First-principles data

| Compound | Symmetry | Functional | Remark | Result |
|---|---|---|---|---|
| ScB3S6 | P31c | r2SCAN+rVV10 | - | total magnetic moment 0.00 μB per formula unit |
| K2ZnSbCl | P6_3/mmc | HSE | - | net magnetisation 0.00 μB per formula unit |
| CaMo2O6 | C2/m | r²SCAN | another spin order may be lower | total spin moment 2.00 μB/formula unit |
| BaAl2Ge2 | Pnma | r2SCAN+rVV10 | - | magnetic moment per formula unit 0.00 μB |
| Co3Pd | C2/m | GGA-PBE | another spin order may be lower | total spin moment 5.57 μB/formula unit |
| In7Ir9S24 | C2/m | r2SCAN+rVV10 | - | total spin moment 0.00 μB/formula unit |
| Co7Sn | Fm-3m | OFR2 | another spin order may be lower | total magnetic moment 10.44 μB/formula unit |
| LiFeHf2O6 | R3 | vdW-DF-cx+U | another spin order may be lower | magnetic moment per formula unit 5.0 μB |